Calculated properties

- Fddd TiSi2(001) on P42/mnm SnO2(100), fit 3: r2SCAN+rVV10 with HSE06 band edges (remark: this method failed a lab check: a barrier's change between two metals on one substrate) electron barrier -0.438 eV, hole barrier 3.29 eV
- film of tetragonal Mo₅Si₃(100) on trirutile ZnSb₂O₆(100): r2SCAN+rVV10 with HSE06 band edges (remark: this method failed a lab check: a barrier's change between two metals on one substrate) electron barrier -0.329 eV, hole barrier 3.14 eV
- monolayer WS2 on NiAl(110): r2SCAN+rVV10 with HSE06 band edges (remark: this method failed a lab check: a barrier's change between two contacts, against spectra) electron barrier 0.707 eV, hole barrier 1.36 eV
- film of body-centered tetragonal In(001) on defect chalcopyrite ZnIn₂Se₄(100): r2SCAN+rVV10 with HSE06 band edges (remark: this method failed a lab check: a barrier's change between two metals on one substrate) electron barrier 0.18 eV, hole barrier 1.64 eV
- Fm-3m TbAs(100) on P-4m2 InGaAs2(001) [zincblende (100)]: r2SCAN+rVV10 with HSE06 band edges (remark: this method failed a lab check: a barrier's change between two metals on one substrate; 4f levels left out) electron barrier 0.56 eV, hole barrier 0.00 eV
- monolayer PtS2 on Pt(111): r2SCAN+rVV10 with HSE06 band edges (remark: this method failed a lab check: a barrier's change between two contacts, against spectra) electron barrier 1.229 eV, hole barrier 1.421 eV
- monolayer SnS on In(001): r2SCAN+rVV10 with HSE06 band edges (remark: this method failed a lab check: a barrier's change between two contacts, against spectra) electron barrier 0.835 eV, hole barrier 1.30 eV
- film of hexagonal NiSb(101̄1) on monoclinic HfO₂(111): r2SCAN+rVV10 with HSE06 band edges (remark: this method failed a lab check: a barrier's change between two metals on one substrate) electron barrier 1.84 eV, hole barrier 3.82 eV